When RaAu (210) [Pnma, no. 62] is calculated with r²SCAN, the surface energy γ is 0.4 J m⁻².

We ran r²SCAN on the (110) surface of Ti2NbSi6 [C222] (ending in half a plane of Ti over 2 Si) and found that its mean tensile surface stress (τ_11 + τ_22)/2 is 0.9 N/m.

We ran r2SCAN+rVV10 on CmHI2 [R3m, no. 160] and found that its electron density-of-states effective mass is 23 m_0, its effective density of states at the conduction band edge at 300 K is 2.7e+21 cm⁻³, its energy separation to the next conduction band of the same spin is 0.00 eV, its valence-band hole effective mass is 1.3 m_0, its hole DOS mass m_dh is 1.7 m_0 and its 300 K effective density of valence-band states N_V is 5.7e+19 cm⁻³.

We ran r2SCAN, for the best-conducting or the mean polarisation on In3Se4 [R-3m, no. 166] (wavelength: 633, thickness: 10) and found that its lowest plasmon energy for the electric field along the most conductive direction or averaged over directions is 1.26 eV and its photon energy for an interband contribution of 1 to the imaginary permittivity (light polarized along the best-conducting direction or polarization-averaged) is 1.24 eV.